crystal, symmetry, method, result
M'-fergusonite HoTaO4, -, r2SCAN meta-GGA, "Ho rms displacement from equilibrium along a, ⟨u_a²⟩^(1/2), at 298 K 0.060 Å; root mean square displacement (RMSD) of Ho along the crystallographic b axis at 298 K 0.063 Å; √⟨u_c²⟩ of Ho at 298 K 0.061 Å; Ta rms displacement from equilibrium along a, ⟨u_a²⟩^(1/2), at 298 K 0.055 Å; root mean square displacement (RMSD) of Ta along the crystallographic b axis at 298 K 0.058 Å; √⟨u_c²⟩ of Ta at 298 K 0.052 Å"
orthorhombic Ba4NiSbO8, Cmmm, r²SCAN+U, "Sb rms displacement from equilibrium along a, ⟨u_a²⟩^(1/2), at 298 K 0.063 Å; root mean square displacement (RMSD) of Sb along the crystallographic b axis at 298 K 0.061 Å; √⟨u_c²⟩ of Sb at 298 K 0.063 Å; O rms displacement from equilibrium along a, ⟨u_a²⟩^(1/2), at 298 K 0.094 Å; root mean square displacement (RMSD) of O along the crystallographic b axis at 298 K 0.088 Å; √⟨u_c²⟩ of O at 298 K 0.093 Å"
monoclinic SrMoF5, C2/c, r²SCAN+U, "F rms displacement from equilibrium along a, ⟨u_a²⟩^(1/2), at 298 K 0.161 Å; root mean square displacement (RMSD) of F along the crystallographic b axis at 298 K 0.163 Å; √⟨u_c²⟩ of F at 298 K 0.166 Å"
rhombohedral HfS2, R-3m, r²SCAN+rVV10, √⟨u_c²⟩ of Hf at 298 K 0.126 Å; √⟨u_⊥c²⟩ of Hf at 298 K 0.077 Å; √⟨u_c²⟩ of S at 298 K 0.102 Å; √⟨u_⊥c²⟩ of S at 298 K 0.087 Å
triclinic Rb2Zn(H2P2O7)2·2H2O, P-1, r2SCAN meta-GGA, "Rb rms displacement from equilibrium along a, ⟨u_a²⟩^(1/2), at 298 K 0.163 Å; root mean square displacement (RMSD) of Rb along the crystallographic b axis at 298 K 0.164 Å; √⟨u_c²⟩ of Rb at 298 K 0.149 Å; Zn rms displacement from equilibrium along a, ⟨u_a²⟩^(1/2), at 298 K 0.115 Å; root mean square displacement (RMSD) of Zn along the crystallographic b axis at 298 K 0.116 Å; √⟨u_c²⟩ of Zn at 298 K 0.110 Å"
orthorhombic RbY(SeO3)2, Pnma, r2SCAN meta-GGA, "Rb rms displacement from equilibrium along a, ⟨u_a²⟩^(1/2), at 298 K 0.132 Å; root mean square displacement (RMSD) of Rb along the crystallographic b axis at 298 K 0.119 Å; √⟨u_c²⟩ of Rb at 298 K 0.149 Å; Y rms displacement from equilibrium along a, ⟨u_a²⟩^(1/2), at 298 K 0.113 Å; root mean square displacement (RMSD) of Y along the crystallographic b axis at 298 K 0.085 Å; √⟨u_c²⟩ of Y at 298 K 0.109 Å"
tetragonal Zr2RuPdBi2, I-42d, r2SCAN meta-GGA, √⟨u_c²⟩ of Zr at 298 K 0.070 Å; √⟨u_⊥c²⟩ of Zr at 298 K 0.071 Å; √⟨u_c²⟩ of Ru at 298 K 0.069 Å; √⟨u_⊥c²⟩ of Ru at 298 K 0.069 Å; √⟨u_c²⟩ of Pd at 298 K 0.075 Å; √⟨u_⊥c²⟩ of Pd at 298 K 0.074 Å
triclinic Ho2Cu(SO4)2(TeO3)2, P-1, r2SCAN meta-GGA, "O rms displacement from equilibrium along a, ⟨u_a²⟩^(1/2), at 298 K 0.103 Å; root mean square displacement (RMSD) of O along the crystallographic b axis at 298 K 0.103 Å; √⟨u_c²⟩ of O at 298 K 0.102 Å"
monoclinic Cu2Mg11O13, C2/m, r2SCAN meta-GGA, "Cu rms displacement from equilibrium along a, ⟨u_a²⟩^(1/2), at 298 K 0.063 Å; root mean square displacement (RMSD) of Cu along the crystallographic b axis at 298 K 0.063 Å; √⟨u_c²⟩ of Cu at 298 K 0.071 Å; Mg rms displacement from equilibrium along a, ⟨u_a²⟩^(1/2), at 298 K 0.066 Å; root mean square displacement (RMSD) of Mg along the crystallographic b axis at 298 K 0.063 Å; √⟨u_c²⟩ of Mg at 298 K 0.066 Å"
monoclinic LaPN2, C2/c, r2SCAN meta-GGA, "N rms displacement from equilibrium along a, ⟨u_a²⟩^(1/2), at 298 K 0.093 Å; root mean square displacement (RMSD) of N along the crystallographic b axis at 298 K 0.109 Å; √⟨u_c²⟩ of N at 298 K 0.087 Å"
monoclinic Ba12FeSi3S20, Pm, r²SCAN+rVV10, "Si rms displacement from equilibrium along a, ⟨u_a²⟩^(1/2), at 298 K 0.089 Å; root mean square displacement (RMSD) of Si along the crystallographic b axis at 298 K 0.085 Å; √⟨u_c²⟩ of Si at 298 K 0.092 Å; S rms displacement from equilibrium along a, ⟨u_a²⟩^(1/2), at 298 K 0.114 Å; root mean square displacement (RMSD) of S along the crystallographic b axis at 298 K 0.109 Å; √⟨u_c²⟩ of S at 298 K 0.112 Å"
Ni3Sn-type LaAl3, P63/mmc, r2SCAN meta-GGA, √⟨u_c²⟩ of La at 298 K 0.076 Å; √⟨u_⊥c²⟩ of La at 298 K 0.077 Å; √⟨u_c²⟩ of Al at 298 K 0.081 Å; √⟨u_⊥c²⟩ of Al at 298 K 0.095 Å